compound, space group, case, functional, result
WCuIrRh, I4̄m2, -, PET-OMat-S (machine-learned potential), lowest optical phonon at the zone centre (negative if imaginary) 122.5 cm⁻¹
GaAl₂N₂P, Cm, +2.4% (100) biaxial strain, r2SCAN meta-GGA, lowest optical phonon at the zone centre (negative if imaginary) 163.5 cm⁻¹; mean lattice thermal conductivity at 300 K 37.43 W/(m K); mean lattice thermal conductivity at 300 K with a single isotope of each element 38.44 W/(m K)
Al₂PSb, R3m, at 3 GPa, DFT (PBEsol), lowest optical phonon at the zone centre (negative if imaginary) 62.07 cm⁻¹; mean lattice thermal conductivity at 300 K 27.34 W/(m K); lattice thermal conductivity across the c axis at 300 K 29.71 W/(m K); lattice thermal conductivity along the c axis at 300 K 22.60 W/(m K); mean lattice thermal conductivity at 300 K with a single isotope of each element 27.70 W/(m K)
Ba₂SrNb₂O₈, R3̄m, cell parameters taken from Ba₂SrV₂O₈, r2SCAN meta-GGA, lowest optical phonon at the zone centre (negative if imaginary) -98.66 cm⁻¹; mean electronic relative permittivity 3.729; long-wavelength refractive index (mean over directions) 1.931; birefringence (extraordinary less ordinary index) 0.044
Cd3Al3Bi3SeS2, Cm, on the lattice of Cd3Ga3Bi3SeS2, PET-OMat-S (machine-learned potential), lowest optical phonon at the zone centre (negative if imaginary) 36.55 cm⁻¹
Sr2AgZn, Fm-3m, -, DFT (PBEsol), lowest optical phonon at the zone centre (negative if imaginary) 60.07 cm⁻¹; electron-phonon coupling constant λ 0.465; electrons' mean free path at 300 K 6.029 nm
CdHg₂ZnTe₄, P3m1, -, PET-OMat-S+D3(BJ) (machine-learned potential), lowest optical phonon at the zone centre (negative if imaginary) 15.13 cm⁻¹
C2H4O2SSe, Pc, at 1.5 GPa, rVV10, lowest optical phonon at the zone centre (negative if imaginary) 37.28 cm⁻¹